{"formula": "YNbO4", "sg": "Cmc21", "xc": "TM", "unit-cell volume (24 atoms) [Å³]": 311.3}
{"formula": "TlBe2WF8", "sg": "R-3", "xc": "r2SCAN+U", "unit-cell volume (hexagonal axes) [Å³]": 506.2, "number of atoms in the cell": 36}
{"formula": "Ti2ZnB2", "sg": "I41/amd", "xc": "r²SCAN", "unit-cell volume [Å³]": 221.8, "number of formula units Z": 4, "volume per atom [Å³]": 11.09}
{"formula": "VCo4Zn3", "sg": "P4/mmm", "xc": "r²SCAN", "unit-cell volume [Å³]": 93.76, "number of atoms in the cell": 8}
{"formula": "Si2CGe", "sg": "Pmn21", "xc": "GGA-PBEsol", "unit-cell volume (8 atoms) [Å³]": 117.0}
{"formula": "ScTiN", "sg": "R-3m", "xc": "GGA-PBEsol", "unit-cell volume (hexagonal axes, 18 atoms) [Å³]": 247.0}
{"formula": "Co2Sn3", "sg": "P-3m1", "xc": "GGA-PBEsol", "unit-cell volume [Å³]": 86.61, "number of formula units Z": 1}
{"formula": "PtAuNi2Si2", "sg": "P3m1", "xc": "AM05", "unit-cell volume (6 atoms) [Å³]": 81.57, "volume per atom [Å³]": 13.60}
{"formula": "BaSrCuO3", "sg": "Imm2", "xc": "SevenNet-0 (machine-learned potential)", "unit-cell volume [Å³]": 195.9, "number of atoms in the cell": 12}
{"formula": "delta′-SrSiO3", "xc": "r²SCAN", "unit-cell volume (Z = 8) [Å³]": 546.0}
{"formula": "Nb2CuAl3", "sg": "P63/mmc", "xc": "GGA-PBEsol", "unit-cell volume [Å³]": 178.1, "number of formula units Z": 2}
{"formula": "L1₂-ordered Pt3Ag", "xc": "PET-OMat-S (machine-learned potential)", "unit-cell volume [Å³]": 63.92, "number of atoms in the cell": 4}
{"formula": "Sc4Ni2IrCu", "sg": "R-3m", "xc": "r²SCAN", "unit-cell volume (hexagonal axes) [Å³]": 389.5, "number of atoms in the cell": 24}
{"formula": "AlB2-type ZrB2", "sg": "P6/mmm", "xc": "GGA-PBE", "unit-cell volume (Z = 1) [Å³]": 30.89}
{"formula": "VSe2", "sg": "P-3m1", "xc": "GGA-PBE", "unit-cell volume [Å³]": 68.19, "number of formula units Z": 1}
{"formula": "AgLi8", "sg": "I4/mmm", "xc": "BEEF-vdW", "unit-cell volume (Z = 2) [Å³]": 329.2}
{"formula": "low-temperature monoclinic BaBiO3", "sg": "P21/c", "xc": "HSE", "unit-cell volume [Å³]": 328.6, "number of formula units Z": 4}
{"formula": "SrHfO3", "sg": "C2/m", "xc": "GGA-PBEsol", "unit-cell volume (20 atoms) [Å³]": 297.7}
{"formula": "FeWP2", "sg": "P-6m2", "xc": "MACE-MPA-0 (machine-learned potential)", "unit-cell volume (16 atoms) [Å³]": 206.2}
{"formula": "YAlO3", "sg": "R-3c", "xc": "r²SCAN", "unit-cell volume (hexagonal axes, Z = 6) [Å³]": 302.7}
{"formula": "Mg2HgF6", "sg": "P-31m", "xc": "r²SCAN", "unit-cell volume (Z = 1) [Å³]": 114.1}
{"formula": "Hf3In", "sg": "Fmmm", "xc": "r2SCAN+D3(BJ)-ATM", "unit-cell volume (Z = 4) [Å³]": 345.0}
{"formula": "cubic Pb2ScNbO6", "xc": "MS2", "unit-cell volume (40 atoms) [Å³]": 540.5}
{"formula": "HgIn4As4S", "sg": "R3m", "xc": "GGA-PBEsol", "unit-cell volume (hexagonal axes, Z = 3) [Å³]": 830.9}